First-principles data

Zr3SnCN (space group P-3m1, No. 164) by r2SCAN -> absorption cross section per unit volume of a small sphere in water from 400 to 700 nm 16 μm²/μm³, absorption cross section per unit volume of a small sphere in water from 700 to 1350 nm 4.8 μm²/μm³
ZrO2 (001) (tetragonal zirconia type)–Cu (111) interface by r²SCAN+rVV10 (remark: this method failed a lab check: a work of adhesion's change between two substrates) -> reversible work per unit area to separate the interface into two free surfaces 0.860 J/m², work of adhesion (capped at twice the metal surface energy) 0.858 J/m², wetting angle 122 degrees [experiment: Cu on ZrO2: work of adhesion = 0.65 J/m² (liquid metal)]
LiNdSn2 (space group Cmcm, No. 63) by r2SCAN -> DOS at the Fermi level (SOC included) 0.25 per eV per atom
ZrTiPd (space group I4mm, No. 107) by r2SCAN -> imaginary part of the interband dielectric function at 3 eV 10, imaginary part of the interband dielectric function at 5 eV 8.7
Cu8O11 (space group Fdd2, No. 43), u: 8.8, double counting: following, bands: pbesol, kelvin: 600 by PBEsol+DMFT at 600 K with U = 8.8 eV, paramagnetic -> DMFT spectral gap in the paramagnetic state 0.0 eV, m*/m_band (DMFT) 1.59, Sommerfeld coefficient γ per formula unit from DMFT 29.7 mJ/(mol K²), maximum persistent local magnetic moment along one axis in the paramagnetic state (DMFT) 0.26 μ_B, maximum root-mean-square z component of the instantaneous local moment in DMFT 0.87 μ_B
ThSe3 (space group P21/m) by r²SCAN+rVV10 -> calculated band gap energy E_g of the free-standing monolayer 1.68 eV, calculated E_g,dir (monolayer) 2.09 eV, calculated monolayer bandgap with SOC 1.61 eV
Sc2Rh6B (space group Fm-3m, No. 225) by MACE-MPA-0 (machine-learned potential) (remark: without LO-TO splitting) -> top zone-centre optical mode 554 cm^-1
NaCeCl4 (space group P-1) by r²SCAN+U -> μ_Ce 0.98 μ_B
Li2MgPb (space group Fm-3m, No. 225), free holes by r²SCAN + spin-orbit coupling (remark: The undoped crystal's own electrons and holes change the coefficient by 10 μV/K or more up to 10²¹ per cm³ at 300 K, up to 10²¹ at 600 K and up to 10²¹ at 900 K, and the second set's often at heavier doping and lower temperature too. Those values hang on the overlap, and on giving electrons and holes the same relaxation time. r2SCAN can close a real gap. HSE06 gives these bands no gap) -> Seebeck coefficient α for a doping density of 1e+18/cm³ at 300 K 2 μV/K, Seebeck coefficient α for a doping density of 1e+19/cm³ at 300 K 2 μV/K, Seebeck coefficient α for a doping density of 1e+20/cm³ at 300 K 2 μV/K, Seebeck coefficient α for a doping density of 1e+21/cm³ at 300 K 2 μV/K
(100) Li4TaO5 surface (space group I4/m, No. 87), LiO-terminated, with TaO beneath by r2SCAN -> electron work function 6.08 eV
Ba3Ru4O16 (space group P-4, No. 81) by r2SCAN (remark: the magnetic order is undecided) -> largest site-resolved magnetic moment 0.78 μ_B, magnetization 0.18 T, spin polarization ratio at the Fermi energy (absolute value) 100 %, E(lowest non-FM order) − E(FM) 0.0 meV per magnetic atom
MgPdZn3 (space group P21/m, No. 11) by r2SCAN -> shortest Zn–Zn distance 2.48 Å, shortest Pd–Zn distance 2.51 Å, shortest Mg–Pd distance 2.76 Å
YSc2Ga3N6 (space group Cm) by PET-MAD-S 1.6 (machine-learned potential) -> lowest Γ-point phonon frequency excluding acoustic modes (imaginary reported as negative) -192.9 cm^-1
V2Mo2Al3 (space group R-3m), neutral Mo vacancy, 28-atom cell, from the pure elements by PBEsol -> formation energy E_f 2.03 eV
Sc3ZrCo4 (space group P4/mmm, No. 123) by r2SCAN -> modulus of rigidity (G) 69.8 GPa, elastic modulus (E) 173 GPa, lateral contraction ratio ν 0.24, ρ_calc 6.09 g/cm3, bulk modulus (K) 111 GPa, A^U 0.04
VCrAlC (space group P-6m2, No. 187) by r2SCAN -> V-site V_zz 1.95 ×10²¹ V/m², η of the EFG at V 0.20, V quadrupolar coupling constant C_Q (absolute value) 2.46 MHz, maximum vanadium nuclear quadrupole resonance (NQR) frequency 0.524 MHz, Cr-site V_zz -0.91 ×10²¹ V/m², η of the EFG at Cr 0.35
YTiTaO6 (space group P21/c) by r2SCAN -> static dielectric constant ε_0 21.7 [experiment: YTiTaO6 (Pbcn): static permittivity = 22.1 (ceramic, at microwave frequency)]
Mg3ZnO4 (space group Cm, No. 8), 600 K by r2SCAN -> κ_L along a 15 W/m·K, lattice thermal conductivity along the b axis 19 W/m·K, phonon thermal conductivity parallel to c 14 W/m·K
Nb3BAs (space group Cmcm, No. 63) by r2SCAN -> reflectance (λ = 450 nm) 48 %, reflectance (λ = 550 nm) 52 %, reflectance (λ = 633 nm) 54 %, reflectance (λ = 650 nm) 54 %
Ca2AgIn (space group Fm-3m) by PBEsol -> bulk modulus K 41 GPa
Ca2SiB2O7 (space group P-421m, No. 113), antisite B on the Si sublattice (B_{Si}) by r²SCAN with HSE06 band edges (remark: further charges may be stable) -> unpaired-electron count n_unp at a net charge of 0 1, unpaired-electron count n_unp at a net charge of -1 0.00
Sr3Cu2Fe2O5Se2 (space group I4/mmm, No. 139) by r2SCAN (remark: without LO-TO splitting) -> top zone-centre optical mode 737 cm^-1
La2SF4 (space group R-3m, No. 166) by r2SCAN -> mean on-site force constant Φ_ii of La 175 N/m, mean on-site force constant Φ_ii of S 84 N/m, mean on-site force constant Φ_ii of F 92 N/m
LaSbO4 (space group P21/c, No. 14) by r2SCAN -> V/N 13.8 Å^3/atom
Li4SrN2 (space group I41/amd), at 300 K by r2SCAN -> median group velocity of heat-carrying phonons along the direction of lowest thermal conductivity 3.0 km s⁻¹, median phonon scattering time for heat-carrying modes in the direction of poorest heat conduction 20 ps
La2Pt2SbAs (space group C2/m) by r²SCAN+SOC -> heat of formation -1.37 eV/atom
Sc3AgO (space group Cmcm, No. 63) by r2SCAN -> plasma energy ħω_p 2.56 eV, √⟨v_F²⟩ 2.27 ×10⁵ m/s, λ × ρ_0 19.1 ×10⁻¹⁶ Ω m², plasma frequency along the direction where it is lowest 1.40 eV, maximum plasma frequency 2.99 eV, product of bulk resistivity and mean free path (ρ_0λ) along the optimal axis 14.4 ×10⁻¹⁶ Ω m²
ZnS, H migration by the interstitial mechanism, zinc-blende, charge +1 by RPA+ on HSE06's orbitals (remark: this method missed its lab check) -> migration energy for three-dimensional diffusion 0.67 eV
Ba5SrO6 (space group C2/m, No. 12), vacant Sr site (Va_{Sr}) by r²SCAN with HSE06 band edges (remark: further charges may be stable) -> ZPL energy for electron capture by the -1 charge state 3.01 eV
VRh3 on H-terminated diamond(001) by r²SCAN with HSE06 band edges (remark: this method failed its lab check) -> n-type SBH 4.36 eV, p-type SBH 0.94 eV
(001) Nb2FeOsSb2 surface (space group P-4m2, No. 115), non-spin-polarized by r2SCAN -> surface formation energy 2.35 J/m²
CdThI6 (space group P-31m, No. 162) by r²SCAN+rVV10 -> shortest Cd–I distance 3.01 Å, shortest Th–I distance 3.07 Å